[HSE06] K₂Ag₂NiCl₆ (C2/m, monoclinic): calculated lowest direct bandgap = 3.73 eV